DFT results

CuPt3O6 (Cmmm)
functional: DFT-r2SCAN
remark: elastically unstable
elastic modulus c44: -5.8 GPa
elastic modulus c55: 65.4 GPa
elastic modulus c66: 128 GPa

HfRh6Ge3P (P-6m2)
functional: DFT-r2SCAN
elastic modulus c11: 323 GPa
elastic modulus c12: 156 GPa
elastic modulus c13: 179 GPa
elastic modulus c33: 294 GPa
elastic modulus c44: 87.9 GPa